We ran DFT-PBEsol on Sr4SbTe2Cl [I4/mmm] (biaxial ε_∥ = -1.2%, (100) plane) and found that its energy relative to the unstrained cell is 2.666 meV/atom and its mean in-plane stress, positive in tension is -1.059 GPa.